At the r²SCAN level, ZnBi2 (space group P4_12_12) shows a unit cell volume of 842.9 Å³ and a number of formula units Z of 8.